Computed values

According to r²SCAN, Sn3PbO8 (space group Pm) has a minimum first-shell distance around Sn of 2.081 Å and a maximum distance from Sn to its first-shell neighbors of 2.312 Å.